Computed values

At the DFT (r2SCAN) level, Mg3Pt (space group P63/mmc) shows a mean Bader effective charge QB of Mg of 1.48 e and a mean Bader effective charge QB of Pt of -4.44 e.
According to DFT (r2SCAN), Ta4AlC2S (space group P-6m2) has a mean Bader effective charge QB of Ta of 1.39 e, a mean Bader effective charge QB of Al of -0.18 e, a mean Bader effective charge QB of C of -2.02 e and a mean Bader effective charge QB of S of -1.32 e.
According to DFT (r2SCAN), Cu2Au5Zn2 (space group C2/m) has a mean Bader effective charge QB of Cu of 0.34 e, a mean Bader effective charge QB of Au of -0.39 e and a mean Bader effective charge QB of Zn of 0.63 e.
At the DFT (r2SCAN) level, Pt8SiB2 (space group C2/m) shows a mean Bader effective charge QB of Pt of -0.34 e, a mean Bader effective charge QB of Si of 1.87 e and a mean Bader effective charge QB of B of 0.44 e.
According to DFT (r2SCAN), La2Co4AlGe3 (space group P-4m2) has a mean Bader effective charge QB of La of 1.50 e, a mean Bader effective charge QB of Co of -0.60 e, a mean Bader effective charge QB of Al of 1.29 e and a mean Bader effective charge QB of Ge of -0.64 e.
According to DFT (r2SCAN), Ca3Ni8Cu (space group R-3m) has a mean Bader effective charge QB of Ca of 1.29 e, a mean Bader effective charge QB of Ni of -0.42 e and a mean Bader effective charge QB of Cu of -0.52 e.
At the DFT (r2SCAN) level, InSn3 (space group Immm) shows a mean Bader effective charge QB of In of 0.14 e and a mean Bader effective charge QB of Sn of -0.05 e.
At the r2SCAN+rVV10 level, C12H15IO6 (space group P21) shows a mean Bader effective charge QB of C of 0.31 e, a mean Bader effective charge QB of H of 0.21 e, a mean Bader effective charge QB of O of -1.17 e and a mean Bader effective charge QB of I of 0.16 e.
At the DFT (r2SCAN) level, Y2Zn2Ga (space group C2/m) shows a mean Bader effective charge QB of Y of 1.55 e, a mean Bader effective charge QB of Zn of -1.04 e and a mean Bader effective charge QB of Ga of -1.03 e.
According to DFT (r2SCAN), Zr2TiRu5B2 (space group P4/mbm) has a mean Bader effective charge QB of Zr of 1.69 e, a mean Bader effective charge QB of Ti of 1.41 e, a mean Bader effective charge QB of Ru of -0.82 e and a mean Bader effective charge QB of B of -0.35 e.
According to DFT (r2SCAN), Ca3LaZn8 (space group R3m) has a mean Bader effective charge QB of Ca of 1.29 e, a mean Bader effective charge QB of La of 1.14 e and a mean Bader effective charge QB of Zn of -0.63 e.
According to DFT (r2SCAN), Pt2TiGa (space group Pmmn) has a mean Bader effective charge QB of Pt of -1.05 e, a mean Bader effective charge QB of Ti of 1.59 e and a mean Bader effective charge QB of Ga of 0.52 e.